Calculated properties

According to r²SCAN, the scandium tantalum niobium carbide ScTa2NbC4 (P2/m) has a σ_abs/V for a small spherical nanoparticle in water at λ = 400–700 nm of 14 μm²/μm³ and a σ_abs/V for a small spherical nanoparticle in water at λ = 700–1350 nm of 11 μm²/μm³.

At the r²SCAN level, the yttrium palladium gold germanide Y2PdAu3Ge4 (P-4m2) shows a σ_abs/V for a small spherical nanoparticle in water at λ = 400–700 nm of 18 μm²/μm³ and a σ_abs/V for a small spherical nanoparticle in water at λ = 700–1350 nm of 5.1 μm²/μm³.